DFT results

## Cl8H2RbRe in P-1, No. 2
r2SCAN+rVV10 results
E above hull: 30 meV per atom
cohesive energy of the solid: 3.04 eV/atom
mass density: 3.07 g/cm3
spin-orbit-corrected formation energy per atom: -1.043 eV/atom

## BiIn14Mg in Amm2, No. 38
r2SCAN meta-GGA results
electric field gradient V_zz at Mg: 0.28 ×10²¹ V/m²
asymmetry parameter η of the Mg EFG tensor: 0.68
unsigned quadrupole coupling constant (QCC) of Mg: 1.34 MHz
highest Mg NQR frequency: 0.375 MHz
electric field gradient V_zz at Bi: -27.7 ×10²¹ V/m²
asymmetry parameter η of the Bi EFG tensor: 0.00